## Na5Al(PO4)2F2 in P-3, no. 147
r²SCAN results
elastic constant (C15): -4.3 GPa

## orthorhombic MoO3(100) covered by rhombohedral Y2C(0001)
r²SCAN+rVV10 results
remark: this method failed a lab check: work of separation
work of separation: 4.15 J/m²

## Ba2GeO4 in Fddd
HSE06 results
bulk modulus: 72 GPa

## Sr3Bi2As2 in Fdd2, no. 43, temperature: 300
PET-OMAD, anharmonic (SCPH), on a structure that the potential relaxed and DFT didn't results
anharmonicity σ, without zero-point motion, at 300 K by SCPH in a learned potential: 0.33